Calculated properties

orthorhombic LiPu2S3 in Immm; DFT (r2SCAN); nearest-neighbour bond length d(Li–S): 2.81 Å; nearest-neighbour bond length d(Pu–S): 2.81 Å
Sc2CuZn in P4/mmm; DFT (r2SCAN); nearest-neighbour bond length d(Sc–Cu): 2.81 Å; nearest-neighbour bond length d(Sc–Zn): 2.88 Å
γ-TiH in P4_2/mmc; DFT (r2SCAN); nearest-neighbour bond length d(Ti–H): 1.86 Å
MgVB4 in Immm; DFT (r2SCAN); B–B nearest-neighbor distance: 1.72 Å; nearest-neighbour bond length d(V–B): 2.38 Å; nearest-neighbour bond length d(Mg–B): 2.40 Å
Ag3Sc(AsO4)2 in C2/m; DFT (r2SCAN); nearest-neighbour bond length d(As–O): 1.68 Å; nearest-neighbour bond length d(Sc–O): 2.10 Å; nearest-neighbour bond length d(Ag–O): 2.22 Å
InAl4Se7 in Pmn21; r2SCAN+rVV10; nearest-neighbour bond length d(Al–Se): 2.32 Å; nearest-neighbour bond length d(In–Se): 2.72 Å
monoclinic PbHSe in P2_1/c; r2SCAN+rVV10; H–H nearest-neighbor distance: 0.75 Å; nearest-neighbour bond length d(Pb–Se): 2.80 Å
rhombohedral Li2Mg3Si2 in R3m; DFT (r2SCAN); nearest-neighbour bond length d(Li–Mg): 2.65 Å; nearest-neighbour bond length d(Li–Si): 2.67 Å; nearest-neighbour bond length d(Mg–Si): 2.71 Å